Computed values

DFT-r2SCAN predicts that CrNi<sub>6</sub>Ir (I4/mmm) has a theoretical VBM–CBM gap of 0.0 eV.
DFT-HSE06 gives Rb<sub>4</sub>La<sub>3</sub>CeS<sub>8</sub> (R-3m) a theoretical VBM–CBM gap of 3.1 eV.
MN12-SX gives RaPtCl<sub>6</sub> (R-3m) a theoretical VBM–CBM gap of 3.3 eV.
B3LYP gives α-PbO (P4/nmm) a theoretical VBM–CBM gap of 2.4 eV. Experiment gives it a band gap of 1.9 eV (litharge (α, tetragonal)).
DFT-HSE06 predicts that Li<sub>4</sub>Ce<sub>3</sub>Ge<sub>4</sub> (Immm) has a theoretical VBM–CBM gap of 0.0 eV.
DFT-PBEsol gives Li<sub>2</sub>CdSiSe<sub>3</sub>Te (Cm) a theoretical VBM–CBM gap of 1.4 eV.
DFT-HSE06 predicts that CsCl-type barium telluride ((001) biaxial strain, ε = -1%) has a theoretical VBM–CBM gap of 1.4 eV.
DFT-r2SCAN gives Mg<sub>4</sub>RhPd<sub>6</sub>As<sub>6</sub> (Im-3m) a theoretical VBM–CBM gap of 0.0 eV.
HSE06+D3(BJ) gives TaWSn2S8 (P3m1) (on the lattice of TaWV2S8) a theoretical VBM–CBM gap of 0.0 eV.
OFR2 predicts that Ba<sub>2</sub>ScZrO<sub>6</sub> (Fm-3m) has a theoretical VBM–CBM gap of 0.0 eV.
DFT-r2SCAN gives Y<sub>2</sub>IrAl<sub>7</sub>Ge<sub>4</sub> (P-42<sub>1</sub>m) a theoretical VBM–CBM gap of 0.0 eV.
DFT-r2SCAN predicts that TlCr<sub>2</sub>PaO<sub>8</sub> (C2/m) has a theoretical VBM–CBM gap of 0.2 eV.
GW (G₀W₀@HSE06) gives spinel lithium molybdate a theoretical VBM–CBM gap of 6.8 eV.
DFT-HSE06 gives Ba<sub>2</sub>AuZrS<sub>5</sub> (Cmc2<sub>1</sub>) a theoretical VBM–CBM gap of 0.0 eV.
DFT-HSE06 gives La<sub>2</sub>Nb<sub>2</sub>O<sub>5</sub>Se<sub>2</sub> (I4/mmm) a theoretical VBM–CBM gap of 0.0 eV.
DFT-r2SCAN predicts that Ca<sub>4</sub>Rh<sub>7</sub>P<sub>6</sub> (Im-3m) has a theoretical VBM–CBM gap of 0.0 eV.
DFT-HSE06 gives ScTi<sub>4</sub>Te<sub>8</sub> (R-3m) a theoretical VBM–CBM gap of 0.0 eV.
PBEsol+D3(BJ) predicts that CdMgSSe (Pmm2) has a theoretical VBM–CBM gap of 1.7 eV.
GW (G₀W₀@HSE06) gives ordered AlP<sub>0.5</sub>As<sub>0.5</sub> (Pmn2<sub>1</sub>) (uniaxial strain ε = +1.2% along [010]) a theoretical VBM–CBM gap of 2.4 eV.
vdW-DF-cx gives CaSnI<sub>4</sub> (C2/m) a theoretical VBM–CBM gap of 2.2 eV.
DFT-r2SCAN predicts that Gd<sub>6</sub>ZnSi<sub>2</sub>S<sub>14</sub> (P3) has a theoretical VBM–CBM gap of 2.3 eV.
DFT-HSE06 predicts that MgTiTeO<sub>6</sub> (P-31c) has a theoretical VBM–CBM gap of 4.2 eV.
DFT-HSE06 gives lead zirconate (R-3) a theoretical VBM–CBM gap of 3.9 eV.
G₀W₀@HSE06 predicts that mercury indium sulfide (Fd-3m) (r2SCAN-optimized structure) has a theoretical VBM–CBM gap of 1.7 eV. Experimentally, it has a band gap of 2.0 eV (spinel, 300 K, direct, optical).